Compound; Space group; Method; Result
CaAu3; P63/mmc; DFT-r2SCAN; "energy above hull 46 meV/atom; cohesive energy 3.66 eV/atom; states at Fermi level 0.34 per eV per atom; unenhanced Sommerfeld coefficient 3.20 mJ/(mol K²); density 13.25 g/cm³; formation energy with spin-orbit coupling -0.561 eV/atom"
Ni2PtIn; I4/mmm; DFT-r2SCAN; "energy above hull 126 meV/atom; cohesive energy 4.53 eV/atom; states at Fermi level 0.69 per eV per atom; unenhanced Sommerfeld coefficient 6.56 mJ/(mol K²); density 12.79 g/cm³; formation energy with spin-orbit coupling -0.181 eV/atom"
Pd2CuZn; P4/mmm; DFT-r2SCAN; "energy above hull 9 meV/atom; cohesive energy 3.80 eV/atom; states at Fermi level 0.17 per eV per atom; unenhanced Sommerfeld coefficient 1.60 mJ/(mol K²); density 10.5 g/cm³"
SrRh4P2; P42/mnm; DFT-r2SCAN; "energy above hull 70 meV/atom; cohesive energy 5.13 eV/atom; states at Fermi level 0.48 per eV per atom; unenhanced Sommerfeld coefficient 7.98 mJ/(mol K²); density 8.56 g/cm³"